First-principles data

When La3Mg7Pd4 (C2/m) is calculated with r²SCAN, the spectral width of the hyperbolic regime is 0.00 eV and the mean imaginary dielectric constant ε₂ due to interband transitions at wavelengths of 800 to 2500 nm is 45. We ran r²SCAN on SrMg4Pt2 (P42/mnm) and found that its ωp is 4.86 eV, its square root of the mean-square Fermi velocity is 6.79 ×10⁵ m/s, its electrical resistivity times electron MFP is 15.9 ×10⁻¹⁶ Ω m², its smallest principal plasma frequency is 4.69 eV, its maximum Drude plasma frequency is 5.18 eV and its product of bulk resistivity and mean free path (ρ0λ) along the optimal axis is 13.2 ×10⁻¹⁶ Ω m². We ran r²SCAN on ZnSnSSe (Cm) and found that its softest optical mode frequency at q = 0 (negative if unstable) is 32.20 cm^-1, its average ε∞ is 5.980 and its long-wavelength index of refraction (isotropic average) is 2.445. We ran LDA on gadolinium orthoferrite (Pnma) and found that its B0 is 237 GPa. As measured, it has a bulk modulus of 182 GPa (GdFeO3-type perovskite, isothermal, from high-pressure compression). We ran r²SCAN on Nb2Ni9Al (P4/mmm) and found that its ⟨V_Bader⟩(Nb) is 12.1 Å³, its ⟨V_Bader⟩(Ni) is 12.3 Å³ and its ⟨V_Bader⟩(Al) is 5.6 Å³. When Nb4Ir4Ga2BiSb (I-4) is calculated with HSEsol, the B0 is 204 GPa. When VAl4O7 (Cmcm) is calculated with PBEsol+DMFT, the largest persistent d-electron local moment in the paramagnet is 2.955 μ_B and the largest equal-time local magnetic moment of any d shell is 3.011 μ_B. We ran r2SCAN + SOC on conduction electrons in MgHgSn2P4 (I-4) and found that its max. power factor/τ (T = 300 K) is 3.8 ×10¹⁰ W/(m K² s), its max. power factor/τ (T = 600 K) is 14 ×10¹⁰ W/(m K² s) and its max. power factor/τ (T = 900 K) is 30 ×10¹⁰ W/(m K² s). We ran PET-MAD-S 1.6 (machine-learned potential) on PbInN (P4/nmm) and found that its softest optical mode frequency at q = 0 (negative if unstable) is -189.2 cm^-1. When the Mg self-interstitial in zincblende magnesium telluride is calculated with HSE06 (remark: further charges may be stable), the (+/2+) double donor level above the valence band is 2.47 eV, the (+/2+) double donor level below the conduction band is 0.86 eV, the (0/+) donor level above the valence band is 2.70 eV and the (0/+) donor level below the conduction band is 0.63 eV. When Y incorporated on the Pt sublattice in fluorite-type PtSn2 (Fm-3m) (1 out of 8) is calculated with PBEsol, the N(E) within ~0.4 eV of EF is 0.407 states/eV per atom. When a hexagonal BN (0001)/CaMg2Sb2 (0001) stack, lattice match 2 is calculated with r2SCAN+rVV10, the interface separation energy is 0.304 J m-2, the shortest film–substrate distance is 3.11 Å and the dipole potential step across the interface is -0.606 eV. We ran r²SCAN on Sr2Cu7 (R-3m) and found that its ΔHf is 0.0 eV per atom. When chlorogermane (Cmc21) is calculated with r2SCAN+rVV10, the distance between the nearest germanium and hydrogen atoms is 1.51 Å and the distance between the nearest germanium and chlorine atoms is 2.21 Å. When indium oxide (Ima2) is calculated with derived from DFT (r2SCAN), the r2SCAN mean-field band gap underlying one-shot GW is 0.96 eV. We ran r2SCAN+U on CoFeSb4O12 (Cmmm) and found that its max. atomic-sphere spin moment ms is 3.47 μ_B. When MoCr2Ir5 (Fmm2) is calculated with r²SCAN, the B0 is 294 GPa. We ran r²SCAN on YSnGe (Cmcm) and found that its ⟨V_Bader⟩(Y) is 16.6 Å³, its ⟨V_Bader⟩(Sn) is 28.6 Å³ and its ⟨V_Bader⟩(Ge) is 26.5 Å³. When the (211) surface of WMo3 (Fm-3m) is calculated with r²SCAN, the electron work function is 4.1 eV. We ran the study of a defect (r2SCAN, against HSE06's band edges) on interstitial Li in Sr3Ga3Ge2SbO14 (P321) and found that its mid-gap defect formation energy in the most favourable chemical-potential limit is 0.14 eV and its interstitial formation energy at mid-gap (elemental reference) is -1.98 eV. When Sc2SBr2 (R-3m) is calculated with optB86b-vdW, the sliding energy barrier is 1.02 meV/Å² and the barrier height for layer gliding (at the higher-barrier gap where there are two) is 1.02 meV/Å². We ran r2SCAN+rVV10 on Tl3Pr2TmTe6 (C2/m) (remark: 4f levels left out) and found that its E_hull is 5 meV/atom, its D_calc is 7.17 g/cc and its formation energy with SOC is -1.196 eV per atom. When La8MgAl7O24 (Pm-3m) is calculated with r²SCAN, the reflectivity for light of wavelength 450 nm is 12 %, the reflectivity for light of wavelength 550 nm is 12 %, the reflectivity for light of wavelength 633 nm is 11 % and the reflectivity for light of wavelength 650 nm is 10 %. When Sn2HgZnS4 (Cm) is calculated with LDA, the me* is 0.18 m₀.